DFT results

monoclinic Ra$_2$HgO$_2$Br$_2$ (C2/m, #12) was studied in r2SCAN+rVV10, where its computed min. direct gap (incl. SOC) equals 3.85 eV.
Within DFT (r2SCAN), Tl2Ni3PtSe6 (P-3m1) is found to have a computed min. direct gap (incl. SOC) of 0.54 eV.
Within r2SCAN+rVV10, monoclinic Cs$_2$Sn$_3$Sb$_2$S$_{10}$ (P2$_1$/c, #14) is found to have a computed min. direct gap (incl. SOC) of 2.08 eV.
tetragonal CsNaMg$_2$Sb$_2$ (P4mm, #99) was studied in r2SCAN+rVV10, where its computed min. direct gap (incl. SOC) equals 1.14 eV.
Within DFT (r2SCAN), BaAgAuF₆ (barium silver gold fluoride) (C2, no. 5) is found to have a computed min. direct gap (incl. SOC) of 0.87 eV.
Within r2SCAN+rVV10, orthorhombic cesium tetrabromothallate(III) (P2$_1$2$_1$2$_1$, #19) is found to have a computed min. direct gap (incl. SOC) of 2.06 eV.
Within r2SCAN+rVV10, rhombohedral GaSiTe (R$\bar{3}$m, #166) is found to have a computed min. direct gap (incl. SOC) of 1.18 eV.
RbLi₆BiO₆ (rubidium lithium bismuth oxide) (R3̄m, no. 166) was studied in DFT (r2SCAN), where its computed min. direct gap (incl. SOC) equals 2.34 eV.
Within r2SCAN+rVV10, trigonal TlSrScCl$_6$ (P$\bar{3}$1c, #163) is found to have a computed min. direct gap (incl. SOC) of 3.60 eV.
Within r2SCAN+rVV10, orthorhombic Cs$_2$Au$_2$GeS$_4$ (Fddd, #70) is found to have a computed min. direct gap (incl. SOC) of 2.31 eV.
K2Hg3Ge2S8 (C2) was studied in r2SCAN+rVV10, where its computed min. direct gap (incl. SOC) equals 2.27 eV.
rhombohedral Bi$_6$SeO$_{12}$ (R$\bar{3}$, #148) was studied in DFT (r2SCAN), where its computed min. direct gap (incl. SOC) equals 2.34 eV.